- K$_2$Ag$_2$Cd$_2$SeS$_3$ (space group P1, #1): PBEsol unit-cell volume 261.2 Å³, number of atoms in the cell 10
- Zn$_5$NiSe$_8$ (space group F$\bar{4}$3m, #216): PET-OMat-S (machine-learned potential) unit-cell volume 1194 Å³, number of formula units Z 4
- AgMnTe$_2$ (space group I$\bar{4}$2d, #122): PBE unit-cell volume (16 atoms) 493.3 Å³, volume per atom 30.83 Å³
- CsAgMgTe$_2$ (space group I$\bar{4}$m2, #119): PBEsol+D3(BJ)-ATM unit-cell volume 300.8 Å³, number of atoms in the cell 10, volume per atom 30.08 Å³
- TlAsS$_2$ (space group P$\bar{1}$, #2): rev-vdW-DF2 unit-cell volume 208.1 Å³, number of atoms in the cell 8
- LuIn$_3$C$_6$N$_{12}$ (space group R3, #146): PET-MAD-S 1.6 (machine-learned potential) unit-cell volume (hexagonal axes, 66 atoms) 944.7 Å³
- TiTaNbN3 (space group C2): PBEsol unit-cell volume (12 atoms) 121.4 Å³
- HfTi$_3$O$_8$ (space group C2/m, #12): PBEsol unit-cell volume 261.8 Å³, number of formula units Z 2, volume per atom 10.91 Å³
- MgZn2Se3 (space group Cc): r2SCAN+rVV10 unit-cell volume (24 atoms) 566.4 Å³
- Ca$_4$Cu$_3$Zn (space group Pmm2, #25): r2SCAN unit-cell volume (8 atoms) 194.0 Å³, volume per atom 24.25 Å³
- ZrTi$_2$Si$_3$O$_{12}$ (space group P1, #1): PBEsol unit-cell volume (18 atoms) 293.5 Å³
- Ge3Sn2Se5 (space group I4/mmm): r2SCAN unit-cell volume 497.7 Å³, number of formula units Z 2